Calculated properties

PBEsol, quasi-harmonic to first order, at constant pressure, with the electrons' part, if any gives LiLuCo2B8 (Amm2) an isobaric heat capacity Cp at 300 K (PBEsol) of 197 J/(mol K).

PBEsol, quasi-harmonic to first order, at constant pressure, with the electrons' part, if any predicts that Pr3InO (Pm-3m) has an isobaric heat capacity Cp at 300 K (PBEsol) of 120.5 J/(mol K).

PBEsol, quasi-harmonic to first order, at constant pressure gives BeSi2As2 (I41/amd) an isobaric heat capacity Cp at 300 K (PBEsol) of 102.0 J/(mol K).

PBEsol, quasi-harmonic to first order, at constant pressure, with the electrons' part, if any predicts that SrPt2Cd4 (P42/mnm) has an isobaric heat capacity Cp at 300 K (PBEsol) of 176.4 J/(mol K).

PBEsol, quasi-harmonic to first order, at constant pressure, with the electrons' part, if any predicts that Li2AgBr2Cl (P-3m1) has an isobaric heat capacity Cp at 300 K (PBEsol) of 157.8 J/(mol K).

PBEsol, quasi-harmonic to first order, at constant pressure, with the electrons' part, if any gives Ba2Bi3 (Immm) an isobaric heat capacity Cp at 300 K (PBEsol) of 129.0 J/(mol K).

PBEsol, quasi-harmonic to first order, at constant pressure, with the electrons' part, if any predicts that Yb2Ge (Fm-3m) has an isobaric heat capacity Cp at 300 K (PBEsol) of 78.0 J/(mol K).

PBEsol, quasi-harmonic to first order, at constant pressure, with the electrons' part, if any gives NdScNi4 (F-43m) an isobaric heat capacity Cp at 300 K (PBEsol) of 147.0 J/(mol K).

Experimentally, CuSe (α, P63/mmc) has a heat capacity of 50.3 J/(mol K) (298.15 K, adiabatic shield calorimetry). PBEsol, quasi-harmonic to first order, at constant pressure gives CuSe (F-43m) an isobaric heat capacity Cp at 300 K (PBEsol) of 48.6 J/(mol K).

PBEsol, quasi-harmonic to first order, at constant pressure, with the electrons' part, if any gives Dy2AuAl6Si4 (R-3m) an isobaric heat capacity Cp at 300 K (PBEsol) of 295 J/(mol K).

PBEsol, quasi-harmonic to first order, at constant pressure, with the electrons' part, if any gives Lu2Ni3B6 (Cmmm) an isobaric heat capacity Cp at 300 K (PBEsol) of 205 J/(mol K).

PBEsol, quasi-harmonic to first order, at constant pressure predicts that PmErIn2 (Fm-3m) has an isobaric heat capacity Cp at 300 K (PBEsol) of 101.6 J/(mol K).

PBEsol, quasi-harmonic to first order, at constant pressure, with the electrons' part, if any predicts that Pa5SnSb3 (P63/mcm) has an isobaric heat capacity Cp at 300 K (PBEsol) of 233.1 J/(mol K).

PBEsol, quasi-harmonic to first order, at constant pressure, with the electrons' part, if any gives ErMg (Pm-3m) an isobaric heat capacity Cp at 300 K (PBEsol) of 50.0 J/(mol K).

PBEsol, quasi-harmonic to first order, at constant pressure, with the electrons' part, if any gives TiP2OS6 (Fdd2) an isobaric heat capacity Cp at 300 K (PBEsol) of 204 J/(mol K).

PBEsol, quasi-harmonic to first order, at constant pressure, with the electrons' part, if any gives CaIrIn4 (Pmma) an isobaric heat capacity Cp at 300 K (PBEsol) of 149.4 J/(mol K).